First-principles data

revPBE gives monoclinic Ga2PAs (space group C2/m, monoclinic) a volume of the conventional unit cell of 378.9 Å³ and a number of atoms in the cell of 16.

DFT-PBEsol gives Ag5InPO6 (space group P312) a volume of the conventional unit cell (Z = 1) of 162.6 Å³.

rSCAN predicts that monoclinic Hg4GeS6 (space group Cc, monoclinic) has a volume of the conventional unit cell (44 atoms) of 1072 Å³.

DFT-r2SCAN gives orthorhombic MnCo4Al2Cd (space group Pmmm, orthorhombic) a volume of the conventional unit cell of 99.01 Å³ and a number of atoms in the cell of 8.

DFT-r2SCAN gives orthorhombic TaWMo4 (space group Cmmm, orthorhombic) a volume of the conventional unit cell of 192.1 Å³ and a number of atoms in the cell of 12.

DFT-r2SCAN predicts that hexagonal LaCeH2S2 (space group P-6m2, hexagonal) has a volume of the conventional unit cell of 106.7 Å³, a number of atoms in the cell of 6 and a volume per atom of 17.78 Å³.

rigid-ion Morse (force field) predicts that orthorhombic SnSi2O6 (space group C222, orthorhombic) has a volume of the conventional unit cell of 302.5 Å³ and a number of atoms in the cell of 18.

DFT-PBEsol gives trigonal ZrGe2O6 (space group P-31m, trigonal) a volume of the conventional unit cell (9 atoms) of 94.24 Å³.

DFT-HSE06 gives antifluorite Rb2Se (space group Fm-3m, cubic) a volume of the conventional unit cell (12 atoms) of 524.6 Å³ and a volume per atom of 43.72 Å³.

DFT-PBEsol predicts that hexagonal Pd3Ni3GeSi2 (space group P-6, hexagonal) has a volume of the conventional unit cell (9 atoms) of 113.4 Å³.

rVV10 predicts that monoclinic C6Br6 (space group P21/c, monoclinic) has a volume of the conventional unit cell (24 atoms) of 494.1 Å³.

r2SCAN+rVV10 predicts that trigonal NbVI6 (space group P-31m, trigonal) has a volume of the conventional unit cell of 286.3 Å³ and a number of formula units Z of 1.